First-principles data

r²SCAN predicts that Zr2CoIr3Si4 in P-4m2 has a ρ × λ (worst axis) of 24.9 ×10⁻¹⁶ Ω m².
r²SCAN gives B₂Fe₇Sc₃ in R3̄m, rhombohedral a ρ × λ (worst axis) of 29.5 ×10⁻¹⁶ Ω m² and a transport spin polarisation of 57 %.
r²SCAN gives Cu₉Mg₂Nd in P6₃/mmc, hexagonal a ρ × λ (worst axis) of 21.6 ×10⁻¹⁶ Ω m².
r²SCAN gives NbNiRu in Amm2, orthorhombic a ρ × λ (worst axis) of 21.5 ×10⁻¹⁶ Ω m².